r²SCAN predicts that NaLiThF₆ (P4₂nm, No. 102) has a calculated minimum direct band gap of 7.52 eV and a calculated Eg^SOC of 7.26 eV.
HSE06 predicts that CuSb(PO₄)₂ (C2/m, No. 12) has a calculated minimum direct band gap of 2.18 eV.
HSE06 gives Cs2SiP2 (Ibam) a calculated minimum direct band gap of 2.42 eV and a calculated Eg^SOC of 2.01 eV.
HSE06 predicts that Cs₂PbCu₂Br₆ (C2/m, No. 12) has a calculated minimum direct band gap of 2.90 eV, a calculated Eg^SOC of 2.46 eV and a calculated smallest direct gap including spin–orbit coupling (SOC) of 2.61 eV.
HSE06 predicts that LaAg₃S₃ (R-3, No. 148) has a calculated minimum direct band gap of 2.25 eV and a calculated Eg^SOC of 2.24 eV.
HSE06 gives LaAg₅Te₄ (Immm, No. 71) a calculated minimum direct band gap of 0.64 eV, a calculated Eg^SOC of 0.50 eV and a calculated smallest direct gap including spin–orbit coupling (SOC) of 0.50 eV.
r²SCAN+rVV10 gives Cd₃BeTe₄ (P-43m, No. 215) a calculated minimum direct band gap of 1.70 eV.
HSE06 gives Ba₂MgCl₆ (P-3, No. 147) a calculated minimum direct band gap of 6.85 eV.
HSE06 predicts that AgB₃O₅ (P2₁2₁2, No. 18) has a calculated minimum direct band gap of 4.80 eV, a calculated Eg^SOC of 4.71 eV, a D_calc of 4.01 g/cm³ and an energy above the convex hull of competing phases of 33 meV per atom.
HSE06 predicts that YAlTiO₅ (Pbam, No. 55) has a calculated minimum direct band gap of 5.26 eV and a calculated Eg^SOC of 5.21 eV.
HSE06 predicts that Tl₃Ce₂BiS₆ (C2/m, No. 12) has a calculated minimum direct band gap of 2.46 eV.
HSE06 predicts that Tl₂CaTe₂ (R-3m, No. 166) has a calculated minimum direct band gap of 1.67 eV and a calculated Eg^SOC of 0.83 eV.
HSE06 gives LiSr₂(CN₂)Br₃ (Fd-3m, No. 227) a calculated minimum direct band gap of 5.23 eV and a calculated Eg^SOC of 5.23 eV.
HSE06 predicts that K₁₄TlY₁₀Sc₅S₃₀ (C2, No. 5) has a calculated minimum direct band gap of 3.19 eV.
HSE06 predicts that BaFe₂CmO₅ (P4/mmm, No. 123) has a calculated minimum direct band gap of 1.55 eV and a calculated Eg^SOC of 1.48 eV.
HSE06 predicts that Sn₄TeS₃ (Pm, No. 6) has a calculated minimum direct band gap of 1.11 eV.